First-principles data

P63/mmc WS2(0001) on P-3m1 BaMg2As2(10-11) by r2SCAN+rVV10 with HSE06 band edges => hole barrier from WS₂ into BaMg₂As₂ -0.98 eV, electron barrier from BaMg₂As₂ into WS₂ -1.05 eV
Zr₃GeO₈(001)/hexagonal GaN(10-10) interface by r2SCAN+rVV10 with HSE06 band edges => hole barrier from Zr₃GeO₈ into GaN -1.98 eV, electron barrier from GaN into Zr₃GeO₈ 0.537 eV
InGaAs₂(001) [zincblende (100)]/MgSiAs₂(001) interface, fit 2 by r2SCAN+rVV10 with dielectric-dependent hybrid r2SCAN band edges (remark: not checked against measurements) => hole barrier from InGaAs₂ into MgSiAs₂ 0.55 eV, electron barrier from MgSiAs₂ into InGaAs₂ -0.84 eV
Ag₂SiS₃(001)/MgF₂(100) interface by r2SCAN+rVV10 with HSE06 band edges => hole barrier from Ag₂SiS₃ into MgF₂ 5.39 eV, electron barrier from MgF₂ into Ag₂SiS₃ -1.73 eV
cubic ZnS(110)/La₂TiO₅(001) interface by r2SCAN+rVV10 with HSE06 band edges => hole barrier from ZnS into La₂TiO₅ 1.26 eV, electron barrier from La₂TiO₅ into ZnS -0.433 eV
RbTmO₂(10-11)/YScO₃(100) interface by r2SCAN+rVV10 with HSE06 band edges (remark: 4f levels left out) => hole barrier from RbTmO₂ into YScO₃ 0.403 eV, electron barrier from YScO₃ into RbTmO₂ -0.783 eV
ZnAl₂Te₄(100)/cubic ZnS(100) interface by r2SCAN+rVV10 with HSE06 band edges => hole barrier from ZnAl₂Te₄ into ZnS 1.33 eV, electron barrier from ZnS into ZnAl₂Te₄ 0.118 eV
AlSb(110)/CuGaTe₂(110) interface, fit 3 by r2SCAN+rVV10 with dielectric-dependent hybrid r2SCAN band edges (remark: this method missed its lab check) => hole barrier from AlSb into CuGaTe₂ -0.07 eV, electron barrier from CuGaTe₂ into AlSb 0.48 eV
cubic La₂O₃(110)/Pb₂O₃(100) interface by r2SCAN+rVV10 with HSE06 band edges => hole barrier from La₂O₃ into Pb₂O₃ -0.85 eV, electron barrier from Pb₂O₃ into La₂O₃ 2.07 eV
TeO₂(110)/Ag₂BaS₂(0001) interface by r2SCAN+rVV10 with HSE06 band edges => hole barrier from TeO₂ into Ag₂BaS₂ -0.88 eV, electron barrier from Ag₂BaS₂ into TeO₂ 1.26 eV
Cu₂O(110)/NbRuSb(110) interface by r2SCAN+rVV10 with HSE06 band edges => hole barrier from Cu₂O into NbRuSb -1.02 eV, electron barrier from NbRuSb into Cu₂O -0.0620 eV
CdSnP₂(110)/InGaP₂(112) [zincblende (110)] interface, fit 3 by r2SCAN+rVV10 (remark: not checked against measurements) => hole barrier from CdSnP₂ into InGaP₂ 0.06 eV, electron barrier from InGaP₂ into CdSnP₂ -0.49 eV